Calculated properties

ClCuGdO$_6$Se$_2$ (P$\bar{1}$) | r2SCAN | volume of the unit cell (44 atoms) 676.7 Å³
CsGeSe$_4$Sm (P2$_1$2$_1$2$_1$) | MS2 | unit-cell volume 894.3 Å³ | number of atoms in the cell 28
Ag$_5$Ga$_4$Mg$_2$ (Immm) | r2SCAN | volume of the unit cell 411.2 Å³ | number of atoms in the cell 22
alpha′-Ga$_2$S$_3$ (Cc) | r2SCAN | unit cell volume (20 atoms) 436.8 Å³